First-principles data

double perovskite Ca3WO6(010) covered by tetragonal BaTiO3(110), lattice match 2 by r²SCAN+rVV10 -> work of interfacial separation 2.46 J/m², minimum interfacial distance 1.86 Å, interface dipole 0.0346 eV
perovskite YScO3(110) covered by hexagonal Cr2AlC(0001) by r²SCAN+rVV10 (remark: this method failed a lab check: work of separation) -> work of interfacial separation 1.84 J/m²
spinel Co3O4(100) covered by TaN(10-10) (P-6m2) by r²SCAN+rVV10 (remark: this method failed a lab check: work of separation) -> work of interfacial separation 2.14 J/m²
orthorhombic Ca3GeO(121) covered by cubic MgS(100) by r²SCAN+rVV10 -> work of interfacial separation 0.62 J/m², minimum interfacial distance 2.65 Å, interface dipole 0.49 eV
L12 NbIr3(100) covered by fcc Pt(100), lattice match 2 by r²SCAN+rVV10 -> work of interfacial separation 7.05 J/m², minimum interfacial distance 2.74 Å, work function difference (film minus the substrate) 0.730 eV
rhombohedral Bi(0001) covered by cubic ScAl3(111) by r²SCAN+rVV10 -> work of interfacial separation 0.81 J/m², minimum interfacial distance 2.92 Å, work function difference (film minus the substrate) 0.21 eV
rhombohedral NiTiO3(10-11) covered by scheelite-type ZrGeO4(001) by r²SCAN+rVV10 -> work of interfacial separation 1.30 J/m², minimum interfacial distance 1.87 Å, interface dipole 0.47 eV
tetragonal MgAs4(101) covered by cubic LiBr(100) by r²SCAN+rVV10 -> work of interfacial separation 0.315 J/m², minimum interfacial distance 2.66 Å, interface dipole -0.539 eV
rhombohedral Ba3W2O9(01-12) covered by monoclinic As2S3(010) by r²SCAN+rVV10 -> work of interfacial separation 0.35 J/m², minimum interfacial distance 2.63 Å, interface dipole -0.03 eV
orthorhombic BaGeO3(001) covered by orthorhombic PdSi(011) by r²SCAN+rVV10 (remark: this method failed a lab check: work of separation) -> work of interfacial separation 1.24 J/m²
A15 Cr3Si(100) covered by cubic V3Si(100) by r²SCAN+rVV10 -> work of interfacial separation 6.94 J/m², minimum interfacial distance 2.34 Å, work function difference (film minus the substrate) 0.0946 eV
tetragonal BaCu2O2(001) covered by cubic IrP3(100) by r²SCAN+rVV10 -> work of interfacial separation 1.62 J/m², minimum interfacial distance 1.59 Å, interface dipole 3.21 eV
cubic CuBr(110) covered by monoclinic AlGa3N4(010) [wurtzite (11-20)] by r²SCAN+rVV10 -> work of interfacial separation 0.82 J/m², minimum interfacial distance 1.88 Å, interface dipole -0.48 eV
cubic Ge(110) covered by tetragonal Ga2AsP(112) [zincblende (110)], lattice match 2 by r²SCAN+rVV10 -> work of interfacial separation 2.17 J/m², minimum interfacial distance 2.38 Å, interface dipole -0.112 eV
P-6m2 GaSe(0001) on P-3m1 Er2O2Se(0001), fit 2 by r²SCAN+rVV10 -> work of interfacial separation 0.295 J/m², minimum interfacial distance 3.17 Å, interface dipole -0.120 eV
cubic GaP(110) covered by cubic Rb3AuO(110) by r²SCAN+rVV10 -> work of interfacial separation 0.41 J/m², minimum interfacial distance 3.52 Å